Computed values

Compound & Space group & Case & Theory & Remark & Cleaving energy [J/m²] \\
\hline
TeSeO6 & C2 & sheet, 1 layer & r²SCAN+D3(BJ) & - & 0.3 \\
rhombohedral MoS$_2$ & - & atomically thin sheet, 4 ML & PET-OMat-S+D3(BJ) (machine-learned potential) & - & 0.5 \\
ordered PdTe$_{0.5}$Se$_{1.5}$ & No. 4 & atomically thin sheet, 2 ML & optB88-vdW & doubtful: it includes the strain energy of another functional's geometry & 0.5 \\
Janus SnSSe & - & atomically thin sheet, 4 ML & MACE-MPA-0+D3(BJ) (machine-learned potential) & - & 0.4 \\
NbTe4W & Pmn2_1 & atomically thin sheet, 2-layer slab & PBE+D3(BJ) & - & 0.7 \\
CdCl$_2$ & No. 115 & atomically thin sheet, 1L & PET-OMAD-S+D3(BJ) (machine-learned potential) & - & 0.2 \\
MoSSe & No. 62 & atomically thin sheet, 3 ML & r²SCAN+D3(BJ) & - & 0.5 \\
TaGaTe$_4$ & No. 10 & atomically thin sheet, 3 ML & PBE+D3(BJ) & - & 0.5 \\
GeBi$_2$S$_2$Te$_2$ & No. 160 & atomically thin sheet, 1L & DFT (LDA) & - & 0.3 \\
BeCl$_2$ & No. 164 & atomically thin sheet, 1L & MACE-MPA-0+D3(BJ) (machine-learned potential) & - & 0.2 \\
GaIn$_5$Se$_6$ & No. 8 & atomically thin sheet, 1L & SevenNet-l3i5+D3(BJ) (machine-learned potential) & - & 0.3 \\
BiLiCl$_2$Br$_2$ & No. 65 & atomically thin sheet, 5 ML & PBE+D3(BJ) & - & 0.2 \\
SnHfSe$_4$ & No. 10 & atomically thin sheet, 2 ML & PBE+D3(BJ) & - & 0.4 \\
BiSbI$_6$ & No. 149 & atomically thin sheet, 1L & r²SCAN+D3(BJ) & - & 0.2 \\
ScNbP2Br2 & Pm & sheet, 2 layers & PBE+D3(BJ) & - & 0.4 \\
3R-GaSe & - & atomically thin sheet, 3 ML & PBE+D3(BJ) & - & 0.3 \\
ScSbSe2Te & R3m & sheet, 3 layers & PET-OMat-S+D3(BJ) (machine-learned potential) & - & 0.5 \\
As$_2$Te$_3$ & No. 12 & atomically thin sheet, 3 ML & DFT (LDA) & - & 0.4 \\
ordered GaSe$_{0.5}$S$_{0.5}$ & No. 156 & atomically thin sheet, 1L & PBE+D3(BJ) & - & 0.3 \\
WSSe & No. 160 & atomically thin sheet, 4 ML & PET-OMAD-S+D3(BJ) (machine-learned potential) & - & 1.0 \\
WMoS2Se2 & Cm & sheet, 2 layers & PBE+D3(BJ) & - & 0.6 \\
portlandite CaH$_2$O$_2$ & - & atomically thin sheet, 4 ML & MACE-MPA-0+D3(BJ) (machine-learned potential) & - & 0.4 \\
InS & No. 194 & atomically thin sheet, 1L & PBE+D3(BJ) & - & 0.3 \\
AlCl3 & C2/m, monoclinic & atomically thin sheet, 3-layer slab & r²SCAN+D3(BJ) & - & 0.2 \\
ordered W$_{0.5}$Mo$_{0.5}$S$_2$ & No. 51 & atomically thin sheet, 1L & PET-MAD-S 1.6+D3(BJ) (machine-learned potential) & - & 0.5 \\
ZrNBr & R-3m & sheet, 1 layer & PET-OMat-S+D3(BJ) (machine-learned potential) & - & 0.3 \\
hexagonal GaTe & P63/mmc & sheet, 4 layers & PBE+D3(BJ) & - & 0.3 \\
GaInSSe & No. 160 & atomically thin sheet, 4 ML & MACE-MPA-0+D3(BJ) (machine-learned potential) & - & 0.3 \\
3R-NbS$_2$ & - & atomically thin sheet, 1L & PBE+D3(BJ) & - & 0.5 \\
TiPBr & No. 156 & atomically thin sheet, 1L & r²SCAN+D3(BJ)-ATM & - & 0.3 \\
HfSeTe & No. 156 & atomically thin sheet, 3 ML & PBE+D3(BJ) & - & 0.5 \\
GeSSe & No. 10 & atomically thin sheet, 4 ML & PBE+D3(BJ) & - & 0.4 \\